Simulation summary

formula & space group & method & result \\
\hline
Mg6PdRh2 & P-3m1 & r2SCAN meta-GGA & elastic stiffness constant C11 153 GPa; elastic stiffness constant C12 63.6 GPa; elastic stiffness constant C13 39.7 GPa; elastic stiffness constant C33 153 GPa; elastic stiffness constant C44 38.7 GPa; elastic stiffness constant C14 -15.9 GPa \\
Ag5GaZn4 & P4/mmm & r2SCAN meta-GGA & elastic stiffness constant C11 114 GPa; elastic stiffness constant C12 95.4 GPa; elastic stiffness constant C13 98.9 GPa; elastic stiffness constant C33 108 GPa; elastic stiffness constant C44 49.4 GPa; elastic stiffness constant C66 53.9 GPa \\
C13H9N3O2 & P21 & r²SCAN+rVV10 & elastic stiffness constant C46 0.3 GPa \\
CoFeMg14O16 & P4/mmm & r²SCAN+U & elastic stiffness constant C11 300 GPa; elastic stiffness constant C12 102 GPa; elastic stiffness constant C13 101 GPa; elastic stiffness constant C33 315 GPa; elastic stiffness constant C44 138 GPa; elastic stiffness constant C66 139 GPa \\
GeNi2Pt2Si & P4mm & r2SCAN meta-GGA & elastic stiffness constant C11 278 GPa; elastic stiffness constant C12 178 GPa; elastic stiffness constant C13 167 GPa; elastic stiffness constant C33 366 GPa; elastic stiffness constant C44 53.3 GPa; elastic stiffness constant C66 84.8 GPa \\
CuNi7Pt2 & P-1 & r2SCAN meta-GGA & elastic stiffness constant C24 -14.7 GPa; elastic stiffness constant C25 15.5 GPa; elastic stiffness constant C26 6.0 GPa; elastic stiffness constant C34 9.2 GPa; elastic stiffness constant C35 -27.9 GPa; elastic stiffness constant C36 25.6 GPa \\
BiInWO6 & P-31c & r2SCAN meta-GGA & elastic stiffness constant C11 262 GPa; elastic stiffness constant C12 136 GPa; elastic stiffness constant C13 96.8 GPa; elastic stiffness constant C33 141 GPa; elastic stiffness constant C44 66.6 GPa; elastic stiffness constant C15 16.7 GPa \\
Ag2PdPt3S8 & P2/m & r2SCAN meta-GGA & elastic stiffness constant C11 132 GPa; elastic stiffness constant C12 62.6 GPa; elastic stiffness constant C13 63.9 GPa; elastic stiffness constant C22 155 GPa; elastic stiffness constant C23 64.2 GPa; elastic stiffness constant C33 128 GPa \\
BaMg11Pd & C2/m & r2SCAN meta-GGA & elastic stiffness constant C44 37.2 GPa; elastic stiffness constant C55 17.5 GPa; elastic stiffness constant C66 8.1 GPa; elastic stiffness constant C15 0.1 GPa; elastic stiffness constant C25 -8.2 GPa; elastic stiffness constant C35 2.1 GPa \\
GeNiS & Pca21 & r2SCAN meta-GGA & elastic stiffness constant C44 67.7 GPa; elastic stiffness constant C55 75.4 GPa; elastic stiffness constant C66 69.7 GPa \\
NiO6Sc2Ti & R3 & r²SCAN+U and HSE06 & elastic stiffness constant C11 327 GPa; elastic stiffness constant C12 165 GPa; elastic stiffness constant C13 119 GPa; elastic stiffness constant C33 261 GPa; elastic stiffness constant C44 87.3 GPa; elastic stiffness constant C14 7.0 GPa \\
Ag2SiF8 & C2/m & r2SCAN meta-GGA & elastic stiffness constant C46 3.2 GPa \\
InIr2La2 & C2/c & r2SCAN meta-GGA & elastic stiffness constant C11 121 GPa; elastic stiffness constant C12 80.0 GPa; elastic stiffness constant C13 78.0 GPa; elastic stiffness constant C22 125 GPa; elastic stiffness constant C23 73.8 GPa; elastic stiffness constant C33 131 GPa \\
CuGa2Mg3Y3 & P-62m & r2SCAN meta-GGA & elastic stiffness constant C11 113 GPa; elastic stiffness constant C12 31.5 GPa; elastic stiffness constant C13 49.1 GPa; elastic stiffness constant C33 99.7 GPa; elastic stiffness constant C44 64.4 GPa \\
Bi2F12Mg & P-1 & r²SCAN+rVV10 & elastic stiffness constant C45 -3.4 GPa; elastic stiffness constant C46 -2.1 GPa; elastic stiffness constant C56 -5.4 GPa \\
As2FeMnSr & I-4m2 & r2SCAN meta-GGA & elastic stiffness constant C11 111 GPa; elastic stiffness constant C12 31.5 GPa; elastic stiffness constant C13 35.4 GPa; elastic stiffness constant C33 85.2 GPa; elastic stiffness constant C44 18.9 GPa; elastic stiffness constant C66 37.4 GPa \\
La6Sb3Se2Te & C2/m & r²SCAN+rVV10 & elastic stiffness constant C46 -10.6 GPa \\
Cr4Mg3O24P6 & P-1 & r²SCAN+U & elastic stiffness constant C44 90.4 GPa; elastic stiffness constant C55 65.1 GPa; elastic stiffness constant C66 64.2 GPa; elastic stiffness constant C14 -12.7 GPa; elastic stiffness constant C15 -14.3 GPa; elastic stiffness constant C16 1.8 GPa \\
Cu8K3S4Te2 & C2/m & r2SCAN meta-GGA & elastic stiffness constant C44 18.5 GPa; elastic stiffness constant C55 19.8 GPa; elastic stiffness constant C66 18.1 GPa; elastic stiffness constant C15 6.5 GPa; elastic stiffness constant C25 4.6 GPa; elastic stiffness constant C35 5.4 GPa \\
InGa3N4 & Cm & r2SCAN meta-GGA & elastic stiffness constant C11 315 GPa; elastic stiffness constant C12 101 GPa; elastic stiffness constant C13 123 GPa; elastic stiffness constant C22 310 GPa; elastic stiffness constant C23 116 GPa; elastic stiffness constant C33 295 GPa \\
MnSe4Ti2 & C2/m & r2SCAN meta-GGA & elastic stiffness constant C11 107 GPa; elastic stiffness constant C12 30.9 GPa; elastic stiffness constant C13 34.8 GPa; elastic stiffness constant C22 131 GPa; elastic stiffness constant C23 37.5 GPa; elastic stiffness constant C33 117 GPa \\
Sc5Y3 & Pmm2 & r2SCAN meta-GGA & elastic stiffness constant C11 90.7 GPa; elastic stiffness constant C12 21.5 GPa; elastic stiffness constant C13 37.7 GPa; elastic stiffness constant C22 89.5 GPa; elastic stiffness constant C23 23.4 GPa; elastic stiffness constant C33 92.0 GPa \\
magnesium pyrosulfate (MgS2O7) & P-1 & r2SCAN meta-GGA & elastic stiffness constant C24 -2.1 GPa; elastic stiffness constant C25 2.9 GPa; elastic stiffness constant C26 -7.3 GPa; elastic stiffness constant C34 -3.2 GPa; elastic stiffness constant C35 -4.4 GPa; elastic stiffness constant C36 -15.5 GPa \\
AsPt3Y & I4mm & r2SCAN meta-GGA & elastic stiffness constant C11 207 GPa; elastic stiffness constant C12 150 GPa; elastic stiffness constant C13 132 GPa; elastic stiffness constant C33 281 GPa; elastic stiffness constant C44 49.8 GPa; elastic stiffness constant C66 74.8 GPa \\